Simulation summary

GaPdMg [No. 187] by HSE12 => lowest optical phonon at the zone centre (negative if imaginary) 75.97 cm⁻¹
CdZn3SeTe3 [R3m], at 2 GPa by DFT (PBEsol) => lowest optical phonon at the zone centre (negative if imaginary) 27.77 cm⁻¹